DFT results

Crystal	Theory	Remark	Index of refraction at 633 nm
non-crystalline ZTO (Sn:Zn = 75:25)	r2SCAN with HSE06's shift	a learned potential made the glass	2.092
amorphous Sn75Zn11Ge9In5 oxide	r2SCAN with HSE06's shift	a learned potential made the glass	2.059
non-crystalline IGTO (In:Sn:Ga = 58:30:12)	r2SCAN with HSE06's shift	a learned potential made the glass	2.101
amorphous Si65H19N16 at 2.004 g/cm³	r2SCAN with HSE06's shift	a learned potential made the glass; this method failed a lab check: refractive index	3.331
non-crystalline IGO (In:Ga = 76:24)	r2SCAN with HSE06's shift	a learned potential made the glass	2.093
amorphous Zn65In25Sn10 oxide	r2SCAN with HSE06's shift	a learned potential made the glass	2.133
non-crystalline Si:H (20 at.% H, 2.196 g/cm3)	r2SCAN with HSE06's shift	a learned potential made the glass; this method failed a lab check: refractive index	3.947
non-crystalline zinc silicon gallium oxide (Zn₀.₇₅Si₀.₁₄Ga₀.₁₁O₁.₁₉₅)	r2SCAN with HSE06's shift	a learned potential made the glass	1.902